DFT results

When C8H10CuN4O6 [P-1] is calculated with r2SCAN+rVV10, the copper site moment is 0.69 μ_B.
Experiment gives Cs2Hg6S7 (P42nm) a band gap of 1.63 eV (single crystal, direct, undoped). We ran evGW0 on Cs2Hg6S7 [P42nm] (on the r2SCAN+rVV10 structure) and found that its theoretical direct band gap is 1.83 eV.
When I4LiMnRb [I-4] is calculated with r2SCAN+U+rVV10 shifted to the HSE06 gap, the photon energy at which the direct absorption coefficient reaches 1 μm⁻¹ is 4.15 eV, the theoretical absorption onset relative to the band gap is 0.08 eV, the photon energy at which the direct absorption coefficient reaches 10 μm⁻¹ is 4.82 eV, the direct-transition absorption coefficient α(589 nm) is 0.00 per μm and the theoretical maximum power conversion efficiency of a 0.5 μm thick solar cell from direct absorption is 0.0 %.
When a trinickel silicide/germanium(110) stack is calculated with r²SCAN, the interfacial energy γ is 0.720 J m⁻².
When CrO6PrTe [P-31c] is calculated with r2SCAN+U (remark: 4f levels left out), the theoretical E_g is 3.2 eV.
We ran GGA-PBEsol on MgPb2SnTe4 [C2/m] and found that its lowest optical-branch frequency at the BZ center (negative for an imaginary mode) is 44.28 cm⁻¹.
When AlV2W [Ama2] is calculated with r²SCAN, the T_Curie is 88 K, the mean-field ordering temperature is 105 K and the Weiss temperature θ_W is 98 K.
When La6Ga2N [C2/m] is calculated with r²SCAN, the magnitude of C_Q(N) is 0.053 MHz and the highest zero-field quadrupole resonance frequency of the N nuclei is 0.051 MHz.
We ran r2SCAN+rVV10 with HSE06 band edges on a substitutional Ce impurity at the Hf site (Ce(Hf)) in HfS2 [P6_3/mmc] and found that its ε(0/−) − E_v is 1.59 eV and its E_c − ε(0/−) is 0.29 eV.
We ran r²SCAN on Au5BiSr6 [Cmmm] and found that its average Bader volume per Sr atom is 19.9 Å³, its average Bader volume per Au atom is 36.8 Å³ and its average Bader volume per Bi atom is 44.8 Å³.
When a substitutional N impurity at the S site (N(S)) in Pt2S6Sn [C2/m] (crystallographic site 4i, (x, y, z) = (0.33, 0, 0.9)) is calculated with HSE, the ε(0/−) − E_v is 1.12 eV and the E_c − ε(0/−) is 0.80 eV.
When Al4Se4BrClI2 [P1] is calculated with HSE06+D3(BJ), the K_0 is 17 GPa.
When Au3F18Sb2 [P2_1/c] is calculated with HSE, the theoretical electronic band gap of a single layer is 2.77 eV.
When Br8H2OsRb [P-1] is calculated with r2SCAN+rVV10, the hole effective mass at 14° from the b axis is 5.0 m_e, the valence-band hole effective mass at an angle of 20° to the reciprocal axis a* is 8.0 m_e and the m* of holes at 19° from the normal to (001) is 14 m_e.
We ran r²SCAN on NiNb3Se6 [P6322] and found that its plasma energy is 1.95 eV, its rms electron group velocity at E_F is 2.97 ×10⁵ m/s, its product of resistivity and mean free path is 39.1 ×10⁻¹⁶ Ω m², its ħω_p,min is 0.76 eV, its ω_p,max is 2.32 eV and its ρ × λ (best axis) is 27.4 ×10⁻¹⁶ Ω m².
When the (1 1 0) surface of BeTe2Zn [Pmc2_1] is calculated with r²SCAN, the surface IP is 5.5 eV.